r²SCAN predicts that monoclinic AcSr<sub>2</sub>NaTe<sub>3</sub>Se (Pm) has a cell volume of 284.3 Å³, a number of atoms in the cell of 8 and a volume per atom of 35.54 Å³.
PBEsol gives L12 GaFe<sub>3</sub> a cell volume V (4 atoms) of 46.58 Å³ and a volume per atom of 11.65 Å³.